DFT results

Q: What does r²SCAN+D3(BJ) give for C2H6Se6 (P21/c) (-0.5% uniaxial strain along [010])?
A: The directionally averaged hole effective mass (harmonic mean) is 1.963 m_e, the total energy per atom referenced to zero strain is -0.005 meV atom⁻¹ and the σ_uniaxial (tensile > 0) is -0.048 GPa.

Q: What does LDA give for In2CS (I-42d)?
A: The directionally averaged hole effective mass (harmonic mean) is 0.203 m_e.

Task: estimate the r²SCAN result for H6 Rh1 Y1 (R3̄m, No. 166).
Answer: directionally averaged hole effective mass (harmonic mean) 0.265 m_e

Q: What does LDA give for Rb₂MnF₄ (rubidium tetrafluoromanganate(II)) (Fmmm, No. 69) (remark: doubtful)?
A: The directionally averaged hole effective mass (harmonic mean) is 7.666 m_e.

Task: estimate the r²SCAN result for Ba1 Mg1 Se4 Zr1 (P4/nbm, No. 125) (remark: doubtful).
Answer: directionally averaged hole effective mass (harmonic mean) 0.949 m_e

Task: estimate the PBEsol result for Cl4 Cs3 Fr1 (Cmmm, No. 65) (remark: doubtful).
Answer: directionally averaged hole effective mass (harmonic mean) 1.599 m_e

Q: What does r²SCAN+D3(BJ) give for KLi2SbSe4 (I-42m)?
A: The directionally averaged hole effective mass (harmonic mean) is 1.138 m_e.

Q: What does r²SCAN+D3(BJ) give for C₇H₆ClNO₂ (P1̄, No. 2) (at 6 GPa) (remark: doubtful: the cell isn't fully relaxed)?
A: The directionally averaged hole effective mass (harmonic mean) is 3.340 m_e.

Q: What does r²SCAN-L give for Y₂O₂Te (yttrium oxytelluride) (P3̄m1, No. 164)?
A: The directionally averaged hole effective mass (harmonic mean) is 0.420 m_e.

Task: estimate the r²SCAN+rVV10 result for Bi1 Ge2 Sc1 Te5 (P3m1, No. 156) (biaxially strained by -3% in the (0001) plane, cell otherwise fixed).
Answer: directionally averaged hole effective mass (harmonic mean) 0.120 m_e, total energy per atom referenced to zero strain 19.51 meV atom⁻¹ and average of the two in-plane principal stresses (tension taken as positive) -3.659 GPa

Q: What does r²SCAN give for Cd3HgSeTe3 (P3m1)?
A: The directionally averaged hole effective mass (harmonic mean) is 0.134 m_e, the shear modulus (VRH average) is 13.95 GPa, the polycrystalline Young's modulus (Hill) is 37.73 GPa, the elastic modulus C11 is 62.39 GPa and the elastic modulus C12 is 35.70 GPa.

Q: What does vdW-DF3-opt2 give for Ag1 B2 Cu1 O4 (C2, No. 5)?
A: The directionally averaged hole effective mass (harmonic mean) is 2.292 m_e.